CrI3 [C2/m, #12]
functional: r2SCAN+U+rVV10
net magnetic moment of the monolayer: 3 μB per formula unit
out-of-plane distance between a layer's outermost nuclei: 3.15 Å
monolayer strain on release from the crystal: 0.0 %
interlayer distance in the bulk crystal: 6.67 Å
shortest distance between atoms in adjacent layers: 4.14 Å

cubic Ho2O3(110) slab, HoO2 termination above O, 2 Ho, O, HoO2 and Ho4O6, from the bulk band edges
functional: r2SCAN
remark: 4f levels left out
surface electron affinity: 0.85 eV

Hf4N8Zr3 [C2/m, #12]
functional: r2SCAN
electronic DOS at the Fermi energy: 0.21 per eV per atom

Ga2MgTi2Zn [P-3m1, #164], 2/2 superlattice
functional: r2SCAN+D3(BJ)-ATM
formation energy: -0.29 eV/atom

Ga4PdPt3Sr2 [P-4m2, #115]
functional: r2SCAN
small-sphere absorption in water over the 400–700 nm range: 28 μm²/μm³
small-sphere absorption in water over the 700–1350 nm range: 5.0 μm²/μm³

AuPt6Zn5 [Immm, #71]
functional: r2SCAN
Pt 5d projected DOS at the Fermi level (states/eV per Pt atom): 0.22
Au 5d projected DOS at the Fermi level (states/eV per Au atom): 0.11
Zn 3d projected DOS at the Fermi level (states/eV per Zn atom): 0.008

AgK2Sb [Cmcm, #63], holes
functional: HSE06 + SOC
Seebeck coefficient S at T = 900 K and doping concentration 1e+18 cm⁻³: 805 μV K⁻¹
Seebeck coefficient S at T = 900 K and doping concentration 1e+19 cm⁻³: 606 μV K⁻¹
Seebeck coefficient S at T = 900 K and doping concentration 1e+20 cm⁻³: 409 μV K⁻¹
Seebeck coefficient S at T = 900 K and doping concentration 1e+21 cm⁻³: 216 μV K⁻¹

AcMnSe3Tl [P2_1/m, #11]
functional: r2SCAN+rVV10
convex hull distance ΔE_hull: 75 meV atom⁻¹
cohesion energy: 4.31 eV/atom
ρ: 6.24 g/cc
formation energy E_f calculated with spin–orbit coupling (SOC): -1.326 eV/atom

1L-tin selenide/1L-molybdenum sulfide selenide
functional: r2SCAN+rVV10
interface binding energy: 21.02 meV/Å^2
interlayer distance d: 3.27 Å
interface dipole barrier: -0.222 eV

CN4Ti5 [R-3m, #166]
functional: r2SCAN
principal plasma energy ratio ħω_p,mid/ħω_p,max: 1
α_sol (flat surface): 34 %
T_vis (daylight, 10 nm thick film): 66 %
quasi-static Q_LSPR (−ε1/ε2) at 800 nm: 4.04
R(800 nm): 89 %
ΔR between polarizations at 800 nm: 1 points

AsGe2MgNi9O16 [R-3m, #166]
functional: r2SCAN+U
remark: the magnetic order is undecided
maximum atomic magnetic moment μ_max: 1.64 μ_B
net magnetization: 0.24 T
spin polarization ratio at the Fermi energy (absolute value): 3 %
E(lowest non-FM order) − E(FM): -28 meV per magnetic atom

AuCa2NPt [P4/mmm, #123]
functional: HSE06
formation energy: -0.69 eV/atom